Simulation summary

Compound & Space group & System & Functional & Result & experimental value \\
\hline
BaLaCuSi3 & Fmmm & - & DFT (r2SCAN) & energy above the convex hull 43 meV atom⁻¹; crystal binding energy relative to isolated atoms 4.59 eV per atom; density of states at the Fermi level 0.51 per eV per atom; Sommerfeld parameter γ from the bare DOS at EF 7.26 mJ/(mol K²); mass density 5.07 g/cc & - \\
MnNiRh2 & P4/mmm & - & DFT (r2SCAN) & energy above the convex hull 41 meV atom⁻¹; crystal binding energy relative to isolated atoms 4.87 eV per atom; density of states at the Fermi level 0.90 per eV per atom; Sommerfeld parameter γ from the bare DOS at EF 8.52 mJ/(mol K²); mass density 10.28 g/cc & - \\
Ca2SnZn5 & Cmcm & - & DFT (r2SCAN) & energy above the convex hull 41 meV atom⁻¹; crystal binding energy relative to isolated atoms 2.20 eV per atom; density of states at the Fermi level 0.49 per eV per atom; Sommerfeld parameter γ from the bare DOS at EF 9.20 mJ/(mol K²); mass density 5.34 g/cc; formation energy with SOC -0.357 eV per atom & - \\
CuIr2Mg6 & P-3m1 & - & DFT (r2SCAN) & energy above the convex hull 61 meV atom⁻¹; crystal binding energy relative to isolated atoms 3.41 eV per atom; density of states at the Fermi level 0.41 per eV per atom; Sommerfeld parameter γ from the bare DOS at EF 8.55 mJ/(mol K²); mass density 6.66 g/cc; formation energy with SOC -0.246 eV per atom & - \\
Ba2GeS4 & Pnma & - & r2SCAN+rVV10 & Cv(50 K) 65.8 J/(mol K); Cv(100 K) 112.0 J/(mol K); Cv(200 K) 148.4 J/(mol K); Cv(298 K) 161.0 J/(mol K); Cv(600 K) 170.8 J/(mol K); Cv(1000 K) 172.9 J/(mol K) & - \\
AuGa4Ni3Y2 & P-4m2 & - & DFT (r2SCAN) & energy above the convex hull 55 meV atom⁻¹; crystal binding energy relative to isolated atoms 4.31 eV per atom; density of states at the Fermi level 0.55 per eV per atom; Sommerfeld parameter γ from the bare DOS at EF 13.0 mJ/(mol K²); mass density 8.21 g/cc; formation energy with SOC -0.621 eV per atom & - \\
AlPd8Ta2 & Immm & - & DFT (r2SCAN) & energy above the convex hull 95 meV atom⁻¹; crystal binding energy relative to isolated atoms 5.24 eV per atom; density of states at the Fermi level 0.36 per eV per atom; Sommerfeld parameter γ from the bare DOS at EF 9.2 mJ/(mol K²); mass density 12.09 g/cc; formation energy with SOC -0.481 eV per atom & - \\
Ti4GeB4N & R3m & element: Ge & a learned potential, harmonic, on a structure that the potential relaxed and DFT didn't & MLIP ratio of the top to the bottom of the first phonon gap (1 if gapless) 1.24; ZPE (MLIP) 85.4 meV atom⁻¹; vibrational contribution to the entropy at T = 298 K (ML potential) 138 J/(mol K); MLIP-predicted mean germanium phonon frequency 161 cm-1; MLIP-predicted per-axis RMS thermal displacement of Ge atoms at 298 K 0.075 Å & - \\
TaPt9Ga2 & P4/mmm & - & DFT (r2SCAN) & energy above the convex hull 0.0 meV atom⁻¹; crystal binding energy relative to isolated atoms 5.99 eV per atom; density of states at the Fermi level 0.40 per eV per atom; Sommerfeld parameter γ from the bare DOS at EF 11.4 mJ/(mol K²); mass density 18.9 g/cc; formation energy with SOC -0.568 eV per atom & - \\
AlInO4Zn & Cmcm & - & DFT (r2SCAN) & Cv(50 K) 18.2 J/(mol K); Cv(100 K) 51.1 J/(mol K); Cv(200 K) 100.8 J/(mol K); Cv(298 K) 128.8 J/(mol K); Cv(600 K) 160.3 J/(mol K); Cv(1000 K) 168.7 J/(mol K) & - \\
GeSc2Zn3 & Pmm2 & - & DFT (r2SCAN) & energy above the convex hull 78 meV atom⁻¹; crystal binding energy relative to isolated atoms 3.22 eV per atom; density of states at the Fermi level 0.58 per eV per atom; Sommerfeld parameter γ from the bare DOS at EF 8.22 mJ/(mol K²); mass density 5.79 g/cc & - \\
BaO8Ru2 & C2/m & - & DFT (r2SCAN) & vib. entropy (50 K) 57 J/(mol K); vib. entropy (100 K) 133 J/(mol K); vib. entropy (200 K) 246 J/(mol K); vib. entropy (298 K) 326 J/(mol K); vib. entropy (600 K) 490 J/(mol K); vib. entropy (1000 K) 623 J/(mol K) & - \\
LiSbF6 & R-3 & - & DFT (r2SCAN) & Cv(50 K) 33.6 J/(mol K); Cv(100 K) 77.6 J/(mol K); Cv(200 K) 132.8 J/(mol K); Cv(298 K) 160.0 J/(mol K); Cv(600 K) 187.2 J/(mol K); Cv(1000 K) 195.2 J/(mol K) & - \\
D-type erbium disilicate (Er2Si2O7) & - & - & DFT (r2SCAN) & vib. entropy (50 K) 14 J/(mol K); vib. entropy (100 K) 51 J/(mol K); vib. entropy (200 K) 126 J/(mol K); vib. entropy (298 K) 194 J/(mol K); vib. entropy (600 K) 345 J/(mol K); vib. entropy (1000 K) 475 J/(mol K) & - \\
La2Ni2GeAs & P-6m2 & - & DFT (r2SCAN) & energy above the convex hull 41 meV atom⁻¹; crystal binding energy relative to isolated atoms 4.95 eV per atom; density of states at the Fermi level 0.50 per eV per atom; Sommerfeld parameter γ from the bare DOS at EF 7.08 mJ/(mol K²); mass density 7.18 g/cc & - \\
Ag2MgSSe3Si & Cm & - & DFT (r2SCAN) & Cv(50 K) 72.8 J/(mol K); Cv(100 K) 124.0 J/(mol K); Cv(200 K) 168.0 J/(mol K); Cv(298 K) 183.2 J/(mol K); Cv(600 K) 195.2 J/(mol K); Cv(1000 K) 197.6 J/(mol K) & - \\
IPdTe & P4_2/mmc & - & r2SCAN+rVV10 & energy above the convex hull 0.0 meV atom⁻¹; crystal binding energy relative to isolated atoms 3.15 eV per atom; density of states at the Fermi level 0.31 per eV per atom; Sommerfeld parameter γ from the bare DOS at EF 2.19 mJ/(mol K²); mass density 6.81 g/cc; formation energy with SOC -0.338 eV per atom & - \\
ScCo & Pm-3m & - & DFT (r2SCAN) & Cv(50 K) 8.4 J/(mol K); Cv(100 K) 27.6 J/(mol K); Cv(200 K) 42.2 J/(mol K); Cv(298 K) 46.2 J/(mol K); Cv(600 K) 49.0 J/(mol K); Cv(1000 K) 49.6 J/(mol K) & - \\
MoS3 (molybdenum trisulphide) & Imma & - & PBEsol+DMFT & γ 8.872 mJ/(mol K²) & - \\
PtS3Se2Y6 & C2/m & - & DFT (r2SCAN) & energy above the convex hull 21 meV atom⁻¹; crystal binding energy relative to isolated atoms 5.72 eV per atom; density of states at the Fermi level 0.46 per eV per atom; Sommerfeld parameter γ from the bare DOS at EF 12.8 mJ/(mol K²); mass density 5.97 g/cc; formation energy with SOC -2.026 eV per atom & - \\
Ba4Bi3O12Sc & Im-3m & - & DFT (r2SCAN) & energy above the convex hull 47 meV atom⁻¹; crystal binding energy relative to isolated atoms 4.94 eV per atom; density of states at the Fermi level 0.20 per eV per atom; Sommerfeld parameter γ from the bare DOS at EF 9.2 mJ/(mol K²); mass density 7.45 g/cc; formation energy with SOC -2.217 eV per atom & - \\
Ca2Au3Ga2 & Cmcm & - & DFT (r2SCAN) & energy above the convex hull 17 meV atom⁻¹; crystal binding energy relative to isolated atoms 3.58 eV per atom; density of states at the Fermi level 0.35 per eV per atom; Sommerfeld parameter γ from the bare DOS at EF 5.74 mJ/(mol K²); mass density 8.98 g/cc; formation energy with SOC -0.723 eV per atom & - \\
CaN & C2/m & - & DFT (r2SCAN) & vib. entropy (50 K) 1.8 J/(mol K); vib. entropy (100 K) 9.4 J/(mol K); vib. entropy (200 K) 28.2 J/(mol K); vib. entropy (298 K) 43.6 J/(mol K); vib. entropy (600 K) 74.6 J/(mol K); vib. entropy (1000 K) 99.0 J/(mol K) & - \\
W7MoSe16 & P-6m2 & - & r2SCAN+rVV10 & Cv(50 K) 127 J/(mol K); Cv(100 K) 331 J/(mol K); Cv(200 K) 504 J/(mol K); Cv(298 K) 552 J/(mol K); Cv(600 K) 588 J/(mol K); Cv(1000 K) 595 J/(mol K) & - \\
LaPd4Au & F-43m & - & DFT (r2SCAN) & energy above the convex hull 28 meV atom⁻¹; crystal binding energy relative to isolated atoms 4.58 eV per atom; density of states at the Fermi level 0.53 per eV per atom; Sommerfeld parameter γ from the bare DOS at EF 7.56 mJ/(mol K²); mass density 11.52 g/cc; formation energy with SOC -0.609 eV per atom & - \\
MgCd3Te4 & I-42m & - & r2SCAN+rVV10 & Cv(50 K) 98.4 J/(mol K); Cv(100 K) 154.4 J/(mol K); Cv(200 K) 185.6 J/(mol K); Cv(298 K) 192.8 J/(mol K); Cv(600 K) 197.6 J/(mol K); Cv(1000 K) 199.2 J/(mol K) & - \\
FeTaTe4 & Pmn2_1 & - & r2SCAN+rVV10 & energy above the convex hull 19 meV atom⁻¹; crystal binding energy relative to isolated atoms 4.13 eV per atom; density of states at the Fermi level 0.29 per eV per atom; Sommerfeld parameter γ from the bare DOS at EF 4.08 mJ/(mol K²); mass density 8.05 g/cc; formation energy with SOC -0.250 eV per atom & density 8.35 g/cm³ (β, single crystal, 295 K, crystal partly transformed by heating to 450 °C, poor refinement, single-crystal X-ray diffraction) \\
Fe2InO4 & C2/m & - & r2SCAN+U & energy above the convex hull 49 meV atom⁻¹; density of states at the Fermi level 0.13 per eV per atom; Sommerfeld parameter γ from the bare DOS at EF 2.10 mJ/(mol K²); mass density 5.72 g/cc & - \\
LaPdSi & P21/c & - & DFT (r2SCAN) & energy above the convex hull 0.0 meV atom⁻¹; crystal binding energy relative to isolated atoms 5.23 eV per atom; density of states at the Fermi level 0.39 per eV per atom; Sommerfeld parameter γ from the bare DOS at EF 2.76 mJ/(mol K²); mass density 6.98 g/cc & - \\
V2P (divanadium phosphide) & Pnma & - & DFT (r2SCAN) & energy above the convex hull 0.0 meV atom⁻¹; crystal binding energy relative to isolated atoms 5.11 eV per atom; density of states at the Fermi level 0.64 per eV per atom; Sommerfeld parameter γ from the bare DOS at EF 4.56 mJ/(mol K²); mass density 5.86 g/cc & - \\
CrSb2Zr6 & P-62m & - & DFT (r2SCAN) & energy above the convex hull 28 meV atom⁻¹; crystal binding energy relative to isolated atoms 5.23 eV per atom; density of states at the Fermi level 0.73 per eV per atom; Sommerfeld parameter γ from the bare DOS at EF 15.57 mJ/(mol K²); mass density 7.08 g/cc; formation energy with SOC -0.485 eV per atom & - \\
Au5Mo & Amm2 & - & PBEsol+DMFT & γ 25.026 mJ/(mol K²) & - \\